DFT results

Y6As3PS2 [C2/m] by DFT (r2SCAN) → second-order elastic constant C46 -9.7 GPa
tetragonal LiFe2Rh2IrO8 [P4_32_12, No. 96], (100)-oriented surface by r2SCAN+U → work function 4.86 eV
monoclinic SrWF5 [C2/c, No. 15] by r2SCAN+U → paramagnetic Curie temperature θp -5.4 K
monoclinic Sr3LaCo2Ta2O12 [Pm, No. 6] by r2SCAN+U → formation energy relative to the convex hull 0.0 meV atom⁻¹, D_calc 7.06 g/cm³, formation energy per atom including spin-orbit coupling -2.981 eV/atom